| crystal | space group | method | result |
|---|---|---|---|
| lanthanum lutetium nitride LaLuN2 | No. 123 | GGA-PBEsol | volume of the unit cell 63.05 Å³; number of atoms in the cell 4 |
| lead magnesium selenide Pb4MgSe5 | No. 166 | PET-OMAD-S (machine-learned potential) | volume of the unit cell (hexagonal axes, 30 atoms) 802.5 Å³ |